DFT results

| crystal | space group | system | method | remark | result |
|---|---|---|---|---|---|
| CuGe₄La₂Pd | Amm2 | - | r²SCAN | - | reflectance (450 nm) 46 %; reflectance (550 nm) 52 %; reflectance (633 nm) 54 %; reflectance (650 nm) 54 % |
| MgO₅SiTi | Cc | - | r²SCAN | - | energy above hull 62 meV/atom; cohesive energy 6.26 eV/atom; density 3.37 g/cm³ |
| BiO₆Y₃ | R-3 | at 300 K | r²SCAN | - | median free path (heat carriers) 24 nm; median speed (heat carriers) 2.5 km/s; median lifetime (heat carriers) 8.1 ps |
| Be₂STe | I-42d | vanadium-for-Be substitution | r2SCAN with HSE06 band edges | further charges may be stable | unpaired electrons (charge +1) 2; unpaired electrons (charge 0) 3; unpaired electrons (charge -1) 4 |
| AlGeNa | P4/nmm | - | HSEsol | - | Debye temperature 329 K |
| Be₁₂Ti | I4/mmm | - | r²SCAN | - | unscreened plasma energy of free electrons 5.19 eV; least unscreened plasma energy over polarisations 4.41 eV; lowest plasmon 19.42 eV; plasmonic quality −ε1/ε2 at 633 nm 0.04; sunlight absorbed by an opaque piece 43 %; daylight through a 10 nm film 28 % |
| AlB₂Ir₅La₂ | P4/mbm | - | r²SCAN | - | colour CIELAB (L*) 74; colour CIELAB (a*) -1; colour CIELAB (b*) 3; colour CIELAB (C*) 3 |
| PrRe4Si2 | Cmmm | wavelength: 633, thickness: 10 | PBEsol | - | redness a* less yellowness b* 7.2 |
| Cl₆In₂KSc | R-3 | - | r2SCAN+rVV10 | - | distance to the next valence band 0.03 eV |
| AlAuMnPd | F-43m | - | r2SCAN+SOC | - | orbital moments (spins along a, Mn) -0.004 μB; orbital moments (spins along a, Pd) 0.008 μB; orbital moments (spins along a, Au) 0.026 μB |
| B₃W₂ | Imm2 | +1% biaxial strain in the (100) plane | SevenNet-0 (machine-learned potential) | - | energy relative to the unstrained cell 1.866 meV/atom; mean in-plane stress, positive in tension 2.909 GPa |
| AuCu₂In₂NiTi₂ | P-4m2 | - | PBEsol | - | formation energy -0.26 eV per atom |
| Immm LiC(011) on top of Fm-3m MnSe(100) | - | - | r2SCAN+rVV10 | - | work of separation 0.59 J/m²; shortest distance across 2.28 Å; interface dipole -2.03 eV |
| Pb2PuCl8 | C2/m | - | r2SCAN+rVV10 | - | effective density of valence states at 300 K 3.6e+20 per cm³; distance to the next valence band of its spin 0.12 eV; distance to the valence top of the other spin 0.33 eV |
| P₄Sr₅ | Cmce | - | r2SCAN and r2SCAN+rVV10 | - | static dielectric constant 17.2 |
| C₁₁H₁₆BrN | P2₁ | - | r2SCAN+SOC | - | valence spin splitting 15 meV; valence spin splitting coefficient α 0.10 eV Å; conduction spin splitting 0.00 meV |
| HfZrPd | I4mm | - | r²SCAN | - | reflectance (450 nm) 55 %; reflectance (550 nm) 60 %; reflectance (633 nm) 62 %; reflectance (650 nm) 62 % |
| CsZnF3 | P63/mmc | - | r²SCAN | - | net magnetic moment 0.00 μB per atom |
| Pb₅Se₇ | C2/m | - | PBEsol | - | lowest optical phonon at the zone centre (negative if imaginary) -25.94 cm⁻¹ |
| Al₂Cu₉Ge | P4/mmm | - | r²SCAN | - | absorption of a small sphere in water (400 to 700 nm) 25 μm²/μm³; absorption of a small sphere in water (700 to 1350 nm) 2.1 μm²/μm³ |
| KBi2SbO6 | R3 | - | r²SCAN | - | electrons per atom (filled shells, K 3p) 5.9; band centre from the valence band top (filled shells, K 3p) -12.05 eV; electrons per atom (filled shells, Bi 6s) 1.8; band centre from the valence band top (filled shells, Bi 6s) -8.54 eV; electrons per atom (filled shells, Bi 6p) 1.3; band centre from the valence band top (filled shells, Bi 6p) -3.76 eV |
| Be(H2PO2)2 | P41212 | - | r2SCAN+rVV10 | - | field gradient Vzz (Be) 0.062 ×10²¹ V/m²; field gradient's asymmetry (Be) 0.92; quadrupole coupling size (Be) 0.080 MHz; highest NQR line (Be) 0.045 MHz; field gradient Vzz (P) -2.19 ×10²¹ V/m²; field gradient's asymmetry (P) 0.54 |
| Al₂Ru | Fm-3m | - | RPA@r2SCAN | - | formation energy -0.30 eV per atom |
| Ba₂PaPmS₆ | P2₁/c | - | r2SCAN+rVV10 | - | electrons per atom (filled shells, Ba 5p) 6.0; band centre from the valence band top (filled shells, Ba 5p) -11.69 eV; electrons per atom (filled shells, Pm 5d) 1.9; electrons per atom (filled shells, Pa 6d) 2.8; electrons per atom (filled shells, Pa 5f) 1.7; band centre from the valence band top (filled shells, Pa 5f) -0.91 eV |
| KRbTe₂ | Pbam | - | r2SCAN+rVV10 with independent particles and HSE06's gap, at long wavelengths | - | long-wave birefringence by independent particles 0.640; long-wave refractive index by independent particles 2.38 |
| Br₈In₂SrU | P-1 | - | r2SCAN+U | - | mean Bader basin volume (Sr) 20.3 Å³; mean Bader basin volume (In) 33.6 Å³; mean Bader basin volume (U) 20.3 Å³; mean Bader basin volume (Br) 42.2 Å³ |
| Sr2CoFeO6 | I4/mmm | - | r2SCAN+U | - | calculated band gap 0.00 eV |
| CdZnGaAsS2 | P3m1 | - | r²SCAN | - | bulk modulus 69 GPa |
| Sc₃Se₂Te₂ | C2/m | - | r2SCAN+rVV10 | metallic, and in good metals electrons carry most of the heat | bulk over shear modulus 1.48; longitudinal sound speed 4.40 km/s; transverse sound speed 2.62 km/s; mean sound speed 2.91 km/s; Debye temperature 293 K; minimum lattice thermal conductivity 0.62 W/(m K) |
| Al₅As₇Ga₃P | R3m | - | r²SCAN | - | volume 22.5 Å³ per atom |
| CeF₂I₂O₆ | Pna2₁ | - | r²SCAN | - | gap slope with pressure 30.1 meV/GPa; calculated gap slope with log volume -1.39 eV; calculated least direct gap slope with log volume -1.39 eV; hydrostatic bulk modulus 46.1 GPa |
| chalcopyrite MgN₂Si | - | at 600 K | r²SCAN | - | cubic forces at classical thermal displacements percent of harmonic 18; four phonon percent of heat carrying phonons scattering 5; tunnelling percent of conductivity 2 |